Simulation summary

| Compound | Space group | Method | Result |
|---|---|---|---|
| α-gallium(III) oxide | R3̄c | MACE-MPA-0 (machine-learned potential) | unit cell volume (hexagonal axes, 30 atoms) 298.8 Å³; volume per atom 9.960 Å³ |
| zirconium diselenide | P3̄m1 | PBE+D3(BJ) | unit cell volume (3 atoms) 72.95 Å³ |
| tetragonal lanthanum dicarbide | - | PBEsol | cell volume V (6 atoms) 98.87 Å³ |
| Nb7WCo16 | P-43m | HSE06 | unit cell volume 292.6 Å³; number of atoms in the cell 24 |